Calculated properties

| compound | symmetry | case | method | remark | result |
|---|---|---|---|---|---|
| Pd2InSi | P2_1/c, monoclinic | - | r2SCAN meta-GGA | - | ħω_p (intraband, unscreened) 3.82 eV; lowest unscreened intraband plasma energy over electric-field directions 3.26 eV; lowest plasmon energy 14.52 eV; localised surface plasmon Q factor (−ε1/ε2) for 633 nm light 0.19; solar absorptance at zero transmittance 41 %; visible light transmittance of a 10 nm film 24 % |
| LaIrSn2 | Immm | - | r2SCAN meta-GGA | - | elastic stiffness constant C11 162 GPa; elastic stiffness constant C12 51.7 GPa; elastic stiffness constant C13 75.2 GPa; elastic stiffness constant C22 208 GPa; elastic stiffness constant C23 62.4 GPa; elastic stiffness constant C33 157 GPa |
| CaPbCdBr6 | P-31c, trigonal | - | r2SCAN+rVV10 | - | energy above the hull (EAH) 33 meV/atom; cohesion energy 3.16 eV per atom; density 4.80 g cm⁻³; spin-orbit-corrected formation energy per atom -1.399 eV per atom |
| Cu2ZrTe2Se | C2/m, monoclinic | - | r2SCAN meta-GGA | - | energy above the hull (EAH) 0.0 meV/atom; cohesion energy 4.14 eV per atom; density 6.32 g cm⁻³; spin-orbit-corrected formation energy per atom -0.710 eV per atom |
| Bi12NiO20 | I23, cubic | (110) slab, top layer a half layer of Bi, then 3 O | r2SCAN meta-GGA | - | surface energy 0.51 J m-2 |
| (ClO2)RhF5 | P2_1/c, monoclinic | - | r2SCAN+rVV10 | - | per-atom electron population of the occupied Rh(4d) states 6.6; centre of gravity of the occupied Rh 4d states with respect to the top of the valence band -3.44 eV; per-atom electron population of the occupied Cl(3p) states 2.4; centre of gravity of the occupied Cl 3p states with respect to the top of the valence band -8.33 eV; per-atom electron population of the occupied O(2p) states 4.3; centre of gravity of the occupied O 2p states with respect to the top of the valence band -4.79 eV |
| ScZr2Ti3N6 | C2/m, monoclinic | - | r2SCAN meta-GGA | - | atomic volume 10.6 A^3/atom |
| beta-tellurium(IV) oxide | - | - | r2SCAN+rVV10 | - | electron m* (∥ b) 0.30 m_0; electron effective mass along the c axis 0.62 m_0; electron effective mass along the a axis 1.0 m_0 |
| NaPuSnBr6 | P-31c, trigonal | - | r2SCAN+rVV10 shifted to the HSE06 gap | - | ordinary refractive index at 589 nm 2.00; n (E ∥ c, λ = 589 nm) 1.98 |
| Sr2Rh2Ga | Immm, orthorhombic | - | r2SCAN meta-GGA | - | colour parameter L* 74; color coordinate a* 0.00; CIELAB b* (+ yellow, − blue) 2; CIELAB chroma C* 2 |
| Nb3Mo2 | I4/mmm, tetragonal | - | vdW-DF3-opt1 | - | atomic volume 16.7 A^3/atom |
| La6MoO12 | R-3, rhombohedral | at 4 gigapascals | DFT (PBEsol) | - | static k value 25.0 |
| Ni7Fe10O24 | C2/m | - | r2SCAN meta-GGA | - | largest local moment 3.60 μ_B; magnetization 0.00 T; absolute value of the spin polarization at EF 100 %; energy change from FM to the most stable non-FM ordering -260 meV per magnetic atom |
| La2Ge | P-62m, hexagonal | - | r2SCAN meta-GGA | - | La–Ge nearest-neighbor distance 3.14 Å |
| LaRhSn2 | Cmcm, orthorhombic | single ruthenium impurity atom | r2SCAN meta-GGA | it replaces Rh; with a chemical potential of -1.02 eV for the replaced atom | heat of solution with respect to the pure elemental solute 0.13 eV |
| Cu6Zn3Sn3Se4S8 | Cm, monoclinic | H(i), in the growth environment that most promotes this defect | r2SCAN with HSE06 band edges | - | defect formation energy ΔHD,q (q = +1, EF = EV) 0.98 eV; defect formation energy ΔHD,q (q = 0, EF = EV) 1.89 eV; defect formation energy ΔHD,q (q = -1, EF = EV) 2.81 eV |
| Zn6InGa6 | Immm, orthorhombic | - | r2SCAN meta-GGA | - | average QTAIM charge of Zn 0.02 e; average QTAIM charge of In 0.34 e; average QTAIM charge of Ga -0.08 e |
| beta-distrontium silicate | - | H(i), in the growth environment that most promotes this defect | r2SCAN with HSE06 band edges | - | E_form (EF at midgap) 1.15 eV |
| YRhPtSi2 | I-4m2 | - | r2SCAN meta-GGA | - | 4d-projected local density of states at the Fermi level per eV per yttrium atom 0.63; 4d-projected local density of states at the Fermi level per eV per rhodium atom 0.63; 5d-projected local density of states at the Fermi level per eV per platinum atom 0.35; 3p-projected local density of states at the Fermi level per eV per silicon atom 0.29 |
| Co4Al3GaGe4 | I4mm, tetragonal | - | PET-OMat-S (machine-learned potential) | - | G_VRH 61.08 GPa; E_Hill 156.2 GPa; elastic constant C11 176.4 GPa; elastic constant C12 65.35 GPa; elastic constant C13 83.23 GPa; elastic constant C33 271.0 GPa |
| Y9Al3O2 | P-3m1, trigonal | - | r2SCAN meta-GGA | - | 4d-projected local density of states at the Fermi level per eV per yttrium atom 0.84; 3p-projected local density of states at the Fermi level per eV per aluminum atom 0.11; 2p-projected local density of states at the Fermi level per eV per oxygen atom 0.067 |
| Ca2ZnO3 | Immm | on the lattice of Sr2ZnO3 | BEEF-vdW | without LO-TO splitting | highest phonon wavenumber at q = 0 (without LO–TO splitting) 494 cm⁻¹ |
| Hf2Co3 | Cmce | - | r2SCAN meta-GGA | - | net magnetic moment μ 0.00 Bohr magnetons per atom |
| BaxPb1−xTiO3 (x = 0.762) | P4mm, tetragonal | disordered solid solution | HSE06 hybrid DFT | - | calculated bandgap 3.51 eV |